Calculated properties

1. AgCuS (space group Cmcm, orthorhombic): DFT (r2SCAN) volume of the conventional unit cell 219.9 Å³, number of formula units Z 4
2. MgCuAu₂ (space group Fm-3m, cubic): DFT (r2SCAN) volume of the conventional unit cell 253.0 Å³, number of formula units Z 4
3. CsSbSeTe (space group R3m, rhombohedral): DFT-PBEsol volume of the conventional unit cell (hexagonal axes) 417.9 Å³, number of formula units Z 3
4. In2TeSe (space group R3m): r2SCAN+D3(BJ) volume of the conventional unit cell (hexagonal axes) 391.5 Å³, number of formula units Z 3
5. NbPd₂Pt (space group P4/mmm, tetragonal): DFT (LDA) volume of the conventional unit cell 59.20 Å³, number of formula units Z 1
6. Li₅Fe₃O₈ (space group Cmc2₁, orthorhombic): r2SCAN+U volume of the conventional unit cell (64 atoms) 559.4 Å³
7. Fe6Pd (space group Cmmm): DFT (r2SCAN) volume of the conventional unit cell (56 atoms) 692.2 Å³, volume per atom 12.36 Å³
8. YBiBr₆ (space group Fdd2, orthorhombic): DFT-PBE volume of the conventional unit cell (64 atoms) 2618 Å³
9. Ga₃Se₂S (space group P3m1, trigonal): rev-vdW-DF2 volume of the conventional unit cell (Z = 2) 285.3 Å³
10. Lu₃O (space group P6₃22, hexagonal): optPBE-vdW volume of the conventional unit cell 170.5 Å³, number of atoms in the cell 8
11. In₂GaP₂As (space group I-4m2, tetragonal): DFT (r2SCAN) volume of the conventional unit cell 295.8 Å³, number of atoms in the cell 12
12. CaRuO₄F (space group C2/m, monoclinic): HISS volume of the conventional unit cell (28 atoms) 476.7 Å³
13. NaCaCdInBr₆ (space group R3, rhombohedral): HSE03+SOC volume of the conventional unit cell (hexagonal axes, Z = 3) 979.6 Å³, volume per atom 32.65 Å³
14. K₂UI₂Cl₄ (space group C2/m, monoclinic): r2SCAN+U volume of the conventional unit cell (Z = 2) 674.3 Å³
15. Ni₂FeF₇ (space group P2₁/c, monoclinic): r2SCAN+U volume of the conventional unit cell (80 atoms) 919.2 Å³, volume per atom 11.49 Å³
16. Mo₃CuAl₂ (space group P2/m, monoclinic): EAM (force field) volume of the conventional unit cell (Z = 1) 98.20 Å³